Computed values

Within isotropic Eliashberg theory in PBEsol, Li2InPb2 [I4/mmm] is found to have an isotropic Migdal–Eliashberg critical temperature of 2.7 K.
Within isotropic Eliashberg theory in PBEsol, InPo [Fm-3m] is found to have an isotropic Migdal–Eliashberg critical temperature of 1.6 K.
Within isotropic Eliashberg theory in PBEsol, Li2PdAl [F-43m] is found to have an isotropic Migdal–Eliashberg critical temperature of 0.1 K.
Heusler Cu2ZnAl was studied in isotropic Eliashberg theory in PBEsol, where its isotropic Migdal–Eliashberg critical temperature equals 0.0 K.
Sc3Be2Si2As [R-3m] was studied in isotropic Eliashberg theory in PBEsol, where its isotropic Migdal–Eliashberg critical temperature equals 0.0 K.
Within isotropic Eliashberg theory in PBEsol, YAg [Pm-3m] is found to have an isotropic Migdal–Eliashberg critical temperature of 0.0 K. Experimentally, it has a superconducting temperature of 0.33 K (B2 (CsCl type)).
Within isotropic Eliashberg theory in PBEsol, Ba2PtGa [Amm2] is found to have an isotropic Migdal–Eliashberg critical temperature of 3.0 K.
Within isotropic Eliashberg theory in PBEsol, YRhH3 [Pm-3m] is found to have an isotropic Migdal–Eliashberg critical temperature of 1.9 K.
NaLi4 [I4/m] was studied in isotropic Eliashberg theory in PBEsol, where its isotropic Migdal–Eliashberg critical temperature equals 0.0 K.
TbSc4S5 [P63/mmc] was studied in isotropic Eliashberg theory in r2SCAN, where its isotropic Migdal–Eliashberg critical temperature equals 0.4 K.
Within isotropic Eliashberg theory in PBEsol, LuPd2CdSb2 [P-4m2] is found to have an isotropic Migdal–Eliashberg critical temperature of 0.0 K.
NiAs-type titanium monoantimonide was studied in isotropic Eliashberg theory in PBEsol, where its isotropic Migdal–Eliashberg critical temperature equals 0.0 K.